Pb₂MnTeO₆ [Fm3̄m]
functional: PBEsol+U
remark: not the ground state
mean electron mass: 0.42 m_e

KNaMg2As2 [P4mm]
functional: optB88-vdW
calculated smallest direct gap: 1.036 eV